Computed values

C4H6F4O2 (P2_1/c) by r²SCAN+rVV10 => hole effective mass at 20° from [101] 2.7 m₀, hole eff. mass (b direction) 42 m₀
K4MnRu4(CO3)8·8H2O (P-1) by r²SCAN+U+rVV10 => hole effective mass at 7° from [011] 20 m₀, hole effective mass at 13° from [01−1] 42 m₀
MnGe6Se8 (R-3) by r²SCAN+rVV10 => hole effective mass mh* in the (001) plane 0.67 m₀, m*h,∥c 1.9 m₀
K2NaCoC6N6 (P2_1/c) by r2SCAN => mh* (2° from c*) 9.7 m₀, hole effective mass perpendicular to that direction 14 m₀
SnY2CaO6 (R3) by r2SCAN => hole effective mass mh* in the (001) plane 5.2 m₀, m*h,∥c 5.2 m₀
PdMnTlCl6 (P1) by r²SCAN+U+rVV10 => hole effective mass at 19° from [011] 2.8 m₀, hole effective mass at 4° from [1−10] 3.4 m₀, hole effective mass at 20° from [11−1] 9.3 m₀
CaTiB2O6 (R-3) by r2SCAN => hole effective mass mh* in the (001) plane 1.6 m₀, m*h,∥c 5.7 m₀
SnZnK2Br6 (R3) by r²SCAN+rVV10 => hole effective mass mh* in the (001) plane 5.8 m₀, m*h,∥c 1.4 m₀
ZnBa2As2 (Ibam) by r²SCAN+rVV10 => m*h,∥c 0.22 m₀, hole effective mass along a 1.7 m₀, hole eff. mass (b direction) 3.1 m₀
ErSF (P4/nmm) by r2SCAN => hole effective mass mh* in the (001) plane 0.46 m₀, m*h,∥c 8.5 m₀
TcK2I6 (P2_1/c) by r²SCAN+rVV10 => mh* (6° from c*) 2.5 m₀, mh* (6° from a) 3.5 m₀, hole eff. mass (b direction) 3.9 m₀
ErNd2K3O6 (C2/m) by r2SCAN => mh* (5° from a) 2.5 m₀, hole eff. mass (b direction) 2.9 m₀, mh* (5° from c*) 11 m₀
Ba2TmPaS6 (P21/c) by r²SCAN+rVV10 => mh* (15° from c*) 2.8 m₀, mh* (15° from a) 3.8 m₀, hole eff. mass (b direction) 4.5 m₀
AlZn2AgS4 (I-42m) by r2SCAN => hole effective mass mh* in the (001) plane 1.7 m₀, m*h,∥c 1.5 m₀
TiSnP2O8 (P2_1/m) by r²SCAN+rVV10 => hole eff. mass (b direction) 2.7 m₀, mh* (2° from a) 3.2 m₀, mh* (2° from c*) 22 m₀
Mg2CoH5 (P4/nmm) by r2SCAN => hole effective mass mh* in the (001) plane 2.5 m₀, m*h,∥c 1.8 m₀
FeBr3 (R-3) by r²SCAN+U+rVV10 => hole effective mass mh* in the (001) plane 2.5 m₀, m*h,∥c 28 m₀
MgRuCl6 (P-31m) by r²SCAN+rVV10 => hole effective mass mh* in the (001) plane 16 m₀, m*h,∥c 3.0 m₀
PbKP (P6_3mc) by r²SCAN+rVV10 => hole effective mass mh* in the (001) plane 1.1 m₀, m*h,∥c 0.26 m₀
InRbOSe (Pmc2_1) by r²SCAN+rVV10 => m*h,∥c 0.66 m₀, hole effective mass along a 2.9 m₀, hole eff. mass (b direction) 24 m₀
InGeF5 (C2/m) by r²SCAN+rVV10 => hole eff. mass (b direction) 0.90 m₀, valence-band hole effective mass at an angle of 9° to the reciprocal axis a* 2.2 m₀, effective hole mass along a direction tilted 9° from the c axis 17 m₀
Te4O9 (R-3) by r²SCAN+rVV10 => hole effective mass mh* in the (001) plane 2.2 m₀, m*h,∥c 3.0 m₀
LiCaAlN2 (P21/c) by r2SCAN => hole eff. mass (b direction) 1.1 m₀, hole effective mass at 6° from [10−1] 1.3 m₀, hole effective mass at 6° from [101] 2.9 m₀
OsGdLi4O6 (C2) by r2SCAN => mh* (7° from a) 13 m₀, hole eff. mass (b direction) 15 m₀, mh* (7° from c*) 38 m₀
chalcopyrite InAgTe2 by r²SCAN+rVV10 => hole effective mass mh* in the (001) plane 0.52 m₀, m*h,∥c 0.38 m₀
Re2Ac3O10 (C2/m) by r2SCAN => effective hole mass mh parallel to [101] 3.8 m₀, hole eff. mass (b direction) 11 m₀
TiOF (Pmmn) by r²SCAN+U+rVV10 => hole effective mass along a 6.0 m₀, hole eff. mass (b direction) 9.0 m₀
K3PrDy2O6 (C2/m) by r2SCAN => mh* (3° from a) 2.2 m₀, hole eff. mass (b direction) 2.5 m₀, mh* (3° from c*) 8.5 m₀
IrBa3O6 (P4/mnc) by r2SCAN => hole effective mass mh* in the (001) plane 2.2 m₀, m*h,∥c 19 m₀
InRb3H6 (Cmc2_1) by r2SCAN => m*h,∥c 1.5 m₀, hole effective mass along a 8.4 m₀, hole eff. mass (b direction) 16 m₀
BiPb2LiO4 (Pmmn) by r²SCAN+rVV10 => hole effective mass along a 1.4 m₀, m*h,∥c 1.4 m₀, hole eff. mass (b direction) 9.8 m₀
Ca7H12Cl2 (P-6) by r2SCAN => hole effective mass mh* in the (001) plane 47 m₀, m*h,∥c 1.9 m₀